Calculations on a defect pair of an interstitial hydrogen atom and yttrium on the hafnium site in hafnium dioxide in Pca2_1 with HSE06 yield a metastable transition level above valence band (0/-1) of 5.69 eV, a metastable transition level below conduction band (0/-1) of 0.39 eV, a metastable transition level above valence band (-1/-2) of 2.46 eV and a metastable transition level below conduction band (-1/-2) of 3.62 eV.